## indium aluminum nitride In2AlN3 (Imm2), in the unit cell of Ga2AlN3
LDA results
electron band mass: 0.21 mₑ